As measured, NaF (Fm-3m) has a formation enthalpy of -136.3 kcal/mol (NaCl structure, 298 K). When rock salt NaF is calculated with r²SCAN, the E_form is -2.95 eV/atom.

We ran r²SCAN on YCoC [P42/mmc] (no spin) and found that its E_form is -0.31 eV/atom.

We ran GGA-PBE on ordered MgIn2.5Ga0.5 [P4/mmm] and found that its E_form is -0.04 eV/atom.

When TiBe3 [R-3m] is calculated with r²SCAN, the E_form is -0.24 eV/atom.

When Sc3NiPd2Ga3 [P-62m] is calculated with r²SCAN, the E_form is -0.82 eV/atom.

When TbCoN2 [P4/mmm] is calculated with r²SCAN, the E_form is -0.84 eV/atom.

We ran GGA-PBE on Y2Au2InBi [I-42d] and found that its E_form is -0.79 eV/atom.